{"formula": "SnPb2CdS4", "sg": "C2/m", "xc": "DFT (PBEsol)", "volume of the unit cell [Å³]": 378.5, "number of atoms in the cell": 16}
{"formula": "SrSiF6 (strontium silicofluoride)", "sg": "R-3", "xc": "r2SCAN meta-GGA", "volume of the unit cell (hexagonal axes, 24 atoms) [Å³]": 329.0, "volume per atom [Å³]": 13.71}
{"formula": "LaLuAl2O6", "sg": "P-3m1", "xc": "DFT (PBE)", "volume of the unit cell [Å³]": 127.3, "number of formula units Z": 1, "volume per atom [Å³]": 12.73}
{"formula": "In3As2Sb", "sg": "Pm", "xc": "DFT (PBE)", "volume of the unit cell [Å³]": 381.8, "number of formula units Z": 2}
{"formula": "TlTeO4", "sg": "R-3m", "xc": "r²SCAN+rVV10", "volume of the unit cell (hexagonal axes, Z = 9) [Å³]": 812.7, "volume per atom [Å³]": 15.05}
{"formula": "CdAu2Rb2", "sg": "Immm", "xc": "r2SCAN meta-GGA", "volume of the unit cell (Z = 2) [Å³]": 310.8, "volume per atom [Å³]": 31.08}
{"formula": "Zn3CdS2Te2", "sg": "P3m1", "xc": "Stillinger-Weber (force field)", "volume of the unit cell [Å³]": 202.9, "number of formula units Z": 1, "volume per atom [Å³]": 25.36}
{"formula": "Cd4BeS2Te3", "sg": "Cm", "xc": "DFT (PBEsol)", "volume of the unit cell [Å³]": 556.1, "number of formula units Z": 2}